r2SCAN+U predicts that V2O3(OH) (Pm) has a volume of the conventional unit cell of 63.63 Å³ and a number of atoms in the cell of 7.

r2SCAN+U gives MgNi4O8 (Imm2) a conventional cell volume (26 atoms) of 263.4 Å³ and a volume per atom of 10.13 Å³.

r2SCAN+rVV10 gives AlSbSe4 (C2/m) a cell volume (Z = 2) of 294.1 Å³.

r2SCAN+rVV10 predicts that PbPdF6 (R-3) has a volume of the unit cell (hexagonal axes, Z = 3) of 352.6 Å³ and a volume per atom of 14.69 Å³.

PW91 predicts that Pb2LaTaO6 (R-3) has a volume of the unit cell (hexagonal axes) of 476.4 Å³, a number of formula units Z of 3 and a volume per atom of 15.88 Å³.

r2SCAN predicts that chalcopyrite TlAgTe2 has a unit cell volume (16 atoms) of 564.6 Å³ and a volume per atom of 35.29 Å³.

PET-OMat-S (machine-learned potential) predicts that Ba3SrLa4N4Se4 (P1) has a conventional cell volume of 481.6 Å³ and a number of atoms in the cell of 16.

r2SCAN gives Ag2HfO3 (P6_3/mcm) a volume of the unit cell of 362.6 Å³ and a number of formula units Z of 4.

r2SCAN+U gives tin(II) tungstate (Cmcm) a unit-cell volume (Z = 4) of 443.0 Å³.

r2SCAN predicts that Pd6In2B (I4/mmm) has a unit cell volume (Z = 2) of 275.9 Å³.

r2SCAN+rVV10 gives Rb2Te (P-3m1) a unit-cell volume of 130.7 Å³, a number of atoms in the cell of 3 and a volume per atom of 43.56 Å³.

PBEsol predicts that Mg7HgS2Te6 (Pm) has a volume of the conventional unit cell (16 atoms) of 489.2 Å³ and a volume per atom of 30.58 Å³.

BEEF-vdW gives Na2MoOF5 (I4mm) a volume of the conventional unit cell of 294.1 Å³ and a number of formula units Z of 2.

PBE predicts that Hf2CN (P4/mmm) has a cell volume of 47.68 Å³, a number of formula units Z of 1 and a volume per atom of 11.92 Å³.

PBE gives ThGeTe (I4/mmm) a volume of the conventional unit cell of 328.8 Å³ and a number of atoms in the cell of 12.

r2SCAN+rVV10 gives LiAl(SO3)2·10H2O (P1) a cell volume V (40 atoms) of 312.4 Å³ and a volume per atom of 7.810 Å³.

MACE-MPA-0 (machine-learned potential) gives Sr3HfNb2O9 (Cmmm) a unit-cell volume of 414.9 Å³ and a number of formula units Z of 2.

PBEsol gives Cr2Ru3Al (P-3m1) a volume of the unit cell (6 atoms) of 76.92 Å³.

revTPSS gives TiNbCr4 (F-43m) a cell volume of 317.4 Å³, a number of atoms in the cell of 24 and a volume per atom of 13.23 Å³.

r2SCAN+rVV10 gives magnesium diiodide (I-42d) a unit cell volume of 481.3 Å³, a number of atoms in the cell of 12 and a volume per atom of 40.11 Å³.

SOGGA gives Zr4Hg (C2/m) a conventional cell volume (Z = 2) of 216.4 Å³.

r2SCAN predicts that Tb5Ru19P12 (P-62m) has a volume of the unit cell (Z = 1) of 532.4 Å³.

PET-OMat-S (machine-learned potential) predicts that NiGa2Se4 (P-42m) has a unit cell volume (Z = 1) of 167.5 Å³.

PBE0 gives PF3 (Pnma) a volume of the conventional unit cell of 403.2 Å³ and a number of formula units Z of 4.

PBEsol gives B-diniobium pentoxide a volume of the unit cell of 336.1 Å³, a number of formula units Z of 4 and a volume per atom of 12.00 Å³.

optB88-vdW predicts that LaPdGaAl (R3m) has a volume of the conventional unit cell (hexagonal axes) of 261.9 Å³, a number of atoms in the cell of 12 and a volume per atom of 21.82 Å³.

AM05 predicts that tetragonal perovskite barium metatitanate has a volume of the unit cell of 63.90 Å³ and a number of atoms in the cell of 5.

HSE06 gives Hg4Se3S (Amm2) a unit cell volume of 483.6 Å³ and a number of formula units Z of 2.

r2SCAN predicts that NiAs-type titanium(II) telluride (P6_3/mmc) has a unit-cell volume (4 atoms) of 85.37 Å³ and a volume per atom of 21.34 Å³.

r2SCAN+rVV10 gives CsKCaBr4 (I4mm) a unit cell volume (Z = 2) of 538.7 Å³ and a volume per atom of 38.48 Å³.

r2SCAN predicts that NiIn4C2 (C2/m) has a unit cell volume of 2706 Å³ and a number of atoms in the cell of 140.

LDA predicts that InSb3SeTe5 (Cm) has a conventional cell volume (Z = 2) of 602.4 Å³.